Calculated properties

Crystal  Space group  Method  Result
Na4CuPdF8  P-1  r2SCAN  cell volume V 175.3 Å³; number of atoms in the cell 14
Ca₃PbS₄ (calcium lead sulfide)  Pm-3m  PET-OMAD-S (machine-learned potential)  cell volume V (Z = 1) 186.9 Å³